First-principles data

trigonal O<sub>6</sub>SbTiTl (P312)
functional: r2SCAN+U+rVV10
unit cell volume (9 atoms): 109.4 Å³
volume per atom: 12.16 Å³

tetragonal In<sub>4</sub>Se (I4/m)
functional: r2SCAN+rVV10
unit cell volume: 254.3 Å³
number of atoms in the cell: 10
volume per atom: 25.43 Å³

trigonal AgScTe<sub>6</sub>Ti<sub>2</sub> (P-31m)
functional: r2SCAN meta-GGA
unit cell volume: 278.7 Å³
number of atoms in the cell: 10
volume per atom: 27.87 Å³

tetragonal AlNi<sub>12</sub>P<sub>3</sub> (P4/mmm)
functional: MACE-MPA-0 (machine-learned potential)
unit cell volume (Z = 1): 174.3 Å³

tetragonal Ba<sub>2</sub>S<sub>3</sub> (I4<sub>1</sub>md)
functional: HSEsol
unit cell volume (20 atoms): 556.2 Å³

triclinic MgS<sub>4</sub>TeZn<sub>4</sub> (P1)
functional: SevenNet-l3i5 (machine-learned potential)
unit cell volume: 225.2 Å³
number of atoms in the cell: 10

ScLuS3 (R-3c)
functional: DFT (PBE)
unit cell volume (hexagonal axes): 709.5 Å³
number of formula units Z: 6

orthorhombic BaS<sub>5</sub>Sn<sub>2</sub> (Pccn)
functional: HSEsol
unit cell volume (Z = 4): 796.5 Å³

LiPH2Se2 (C2/m)
functional: r2SCAN+rVV10
unit cell volume (24 atoms): 435.4 Å³

NaLiS (F-43m)
functional: PET-OMAD-S (machine-learned potential)
unit cell volume (Z = 4): 232.5 Å³
volume per atom: 19.38 Å³

rhombohedral KN<sub>3</sub> (potassium azide) (R-3m)
functional: DFT (PBEsol)
unit cell volume (hexagonal axes): 238.2 Å³
number of atoms in the cell: 12

monoclinic Al<sub>2</sub>GaInN<sub>3</sub>P (Pm)
functional: DFT (PBEsol)
unit cell volume (Z = 1): 110.6 Å³
volume per atom: 13.82 Å³

AuIn (P4/mmm)
functional: r2SCAN meta-GGA
unit cell volume: 41.45 Å³
number of atoms in the cell: 2
volume per atom: 20.72 Å³

fluorite-type PtSn<sub>2</sub> (Fm-3m)
functional: r2SCAN meta-GGA
unit cell volume: 271.6 Å³
number of formula units Z: 4

hexagonal SnO<sub>2</sub> (tin dioxide) (P6<sub>3</sub>/mmc)
functional: r2SCAN meta-GGA
unit cell volume (Z = 4): 345.5 Å³

rhombohedral Al<sub>4</sub>As<sub>8</sub>Ga<sub>3</sub>In (R3m)
functional: MACE-MPA-0+D3(BJ) (machine-learned potential)
unit cell volume (hexagonal axes): 1124 Å³
number of formula units Z: 3

monoclinic Bi<sub>3</sub>Fe<sub>2</sub>Pt<sub>2</sub>SbZr<sub>4</sub> (C2)
functional: PET-OMat-S (machine-learned potential)
unit cell volume (24 atoms): 513.4 Å³

tetragonal BaCaGe<sub>2</sub>H<sub>4</sub>O<sub>8</sub> (I-4)
functional: r2SCAN meta-GGA
unit cell volume: 368.1 Å³
number of formula units Z: 2
volume per atom: 11.50 Å³

tetragonal Al<sub>2</sub>Co (I4/mmm)
functional: HSE06 hybrid DFT
unit cell volume: 74.58 Å³
number of atoms in the cell: 6

monoclinic HgMnO<sub>10</sub>V<sub>3</sub> (C2/m)
functional: PBE+U
unit cell volume: 838.8 Å³
number of formula units Z: 4

orthorhombic Cd<sub>2</sub>Mg<sub>2</sub>SSe<sub>3</sub> (Pmm2)
functional: r2SCAN meta-GGA
unit cell volume: 169.1 Å³
number of formula units Z: 1

VWS3Se (P3m1)
functional: HSE06+D3(BJ)
unit cell volume (Z = 1): 102.5 Å³

monoclinic ordered Si<sub>0.5</sub>Ge<sub>0.375</sub>Sn<sub>0.125</sub> (Cm)
functional: MACE-MPA-0 (machine-learned potential)
unit cell volume (16 atoms): 371.6 Å³

tetragonal Au<sub>2</sub>Ca<sub>3</sub>Sn (P4/mmm)
functional: r2SCAN meta-GGA
unit cell volume (Z = 1): 149.6 Å³